DFT results

1. rhombohedral Bi3InSe6 (bismuth indium selenide) [R-3m], R-3m-ordered, unlike-pair fraction 17%: r²SCAN+D3(BJ) mean atomic volume 28.1 Å^3/atom
2. trigonal Mg-Cu-Zn-Sn compound Mg3CuZn2Sn3 [P3m1]: r²SCAN mean atomic volume 20.9 Å^3/atom
3. UO2Br [Cmcm]: LDA+U+SOC largest local spin magnetic moment μ_spin 0.205 μB, maximum absolute local orbital moment 0.404 μB
4. monoclinic Cu4OF5 [P2/c]: r²SCAN+U calculated energy band gap 0.09 eV
5. monoclinic Na2CdRh2O6 (sodium cadmium rhodium oxide) [C2/m]: HSE highest Rh on-site moment magnitude within atom-centered spheres 0.58 μB
6. triclinic CsPb2PdBr8 (cesium lead palladium bromide) [P-1]: HSE calculated energy band gap 1.36 eV
7. ScAl6GaP8 [P3m1]: r²SCAN reciprocal of the direction-averaged inverse hole effective mass 0.448 m0
8. tetragonal Ni-Rh-Al compound NiRhAl2 [P4/mmm]: r²SCAN hyperbolic window width 0.00 eV, avg. Im ε_inter for λ from 800 to 2500 nm 28
9. cubic Ag3VTe4 (silver vanadium telluride) [P-43m], calculated at 300 K: r²SCAN+rVV10 cubic anharmonicity of the forces at classical thermal amplitudes as a percentage of the harmonic term 22, percent of heat-carrying phonon scattering due to four-phonon processes 37, coherences' conductivity κ_C as a percentage of total lattice thermal conductivity 3
10. monoclinic Mg-Au-Zn compound Mg2Au4Zn [C2/m]: r²SCAN electronic density of states at the Fermi level N(E_F) 0.33 per eV per atom
11. cubic Hf-Ta-Cr compound HfTaCr4 [F-43m]: r²SCAN reflectivity at 450 nm 64 %, reflectivity at 550 nm 66 %, reflectivity at 633 nm 66 %, reflectivity at 650 nm 67 %
12. hexagonal Ca-Mg compound Ca3Mg [P-6m2]: GGA-PBEsol (remark: doubtful) average band velocity magnitude at E_F 2.755 10⁵ m/s
13. HPC-Bi2O3: r²SCAN+SOC S_undoped(900 K) -593 uV/K
14. orthorhombic NbRuO4 (niobium ruthenium oxide) [Pmn2_1], 2/2 superlattice: r²SCAN electronic density of states near the Fermi level (within about 0.4 eV) 0.377 states/eV per atom
15. I4/mmm BaO2(001) on Pnma GeSe(001): r²SCAN+rVV10 with HSE06 band edges valence-band edge of the film above that of the substrate 0.59 eV, conduction-band edge of the film above that of the substrate 3.12 eV
16. Ni2IrZn8 [Cmmm]: r²SCAN calculated SOC-corrected band gap 0.00 eV
17. ZrNCl/PbI2 vdW heterojunction: r²SCAN+rVV10 with HSE06 band edges (remark: this method failed a lab check: barrier for holes) valence-band edge of the bottom layer above that of the top layer 0.630 eV
18. rhombohedral Cd2Zn5S4Se3 [R3m]: GGA-PBEsol E_f -0.68 eV per atom
19. Mg(10-10) deposited on TiO2(101) (I4_1/amd): r²SCAN+rVV10 (remark: this method failed a lab check: work of separation) W_sep 1.42 J/m^2
20. YPS [Pnma]: r²SCAN electronic density of states at the Fermi level N(E_F) 0.012 per eV per atom
21. monoclinic Sc6TeSSe [Cm]: r²SCAN E_f -1.10 eV per atom
22. tetragonal CdSiSb2 [I-42d], O substituting for Sb, at the defect's most favorable μ limit: r²SCAN+rVV10 with HSE06 band edges defect formation energy at the valence band maximum (q = +1) 2.42 eV, defect formation energy at the valence band maximum (q = -1) 2.99 eV, defect formation energy at the valence band maximum (q = -2) 4.03 eV, defect formation energy at the valence band maximum (q = -3) 4.67 eV
23. orthorhombic SrPd3Si (strontium palladium silicide) [Imma]: r²SCAN V_zz(Sr) 2.00 ×10²¹ V/m², asymmetry parameter of the electric field gradient at Sr 0.24, Sr NQCC (absolute value) 14.8 MHz, highest NQR transition frequency for Sr 2.45 MHz, V_zz(Si) -4.87 ×10²¹ V/m², asymmetry parameter of the electric field gradient at Si 0.01
24. trigonal SrGeTeO6 [P312], Ge-on-Te antisite defect: DD-RSH-CAM (−2/−1) defect level above the top of the valence band 4.06 eV, (−2/−1) defect level below the bottom of the conduction band 3.12 eV
25. orthorhombic Sr-Au-Sn compound Sr2AuSn6 [Amm2]: r²SCAN interband part of Im ε(ω) at a photon energy of 0.5 eV 44, interband part of Im ε(ω) at a photon energy of 0.75 eV 44, interband part of Im ε(ω) at a photon energy of 1 eV 35, interband part of Im ε(ω) at a photon energy of 1.25 eV 26, interband part of Im ε(ω) at a photon energy of 1.5 eV 22, interband part of Im ε(ω) at a photon energy of 2 eV 18
26. monoclinic Sc5SiO5 [C2/m]: r²SCAN average atomic basin volume of scandium from Bader analysis 10.1 Å3, average atomic basin volume of silicon from Bader analysis 26.0 Å3, average atomic basin volume of oxygen from Bader analysis 16.2 Å3
27. Na3Tb2YTe6 [C2/m]: r²SCAN+rVV10 energy separation between the two highest valence bands 0.00 eV
28. orthorhombic Mg2OsH4 (magnesium osmium hydride) [Cmcm]: r²SCAN+SOC spin splitting of the valence band 0.00 meV, valence-band spin-splitting coefficient α 0.00 eV Å, SOC-induced conduction-band spin splitting 0.00 meV, k-linear conduction-band spin-splitting coefficient 0.00 eV Å
29. tetragonal Fe-Rh compound Fe2Rh [I4/mmm]: r²SCAN (ρλ)_max (worst transport axis) 11.2 ×10⁻¹⁶ Ω m², transport spin polarisation 50 %
30. LuZrTaO6 [P42nm]: GGA-PBEsol electron band mass 1.48 m0
31. chalcopyrite ZnSnP2, Cr substituting for Sn, 1 in every 8 substituted: r²SCAN+rVV10 net magnetic moment of the simulation cell (spin only) 2 μB, largest local spin magnetic moment μ_spin 2.327 μB
32. orthorhombic La-In-Ga compound La8In2Ga [Immm]: r²SCAN calculated energy band gap 0.00 eV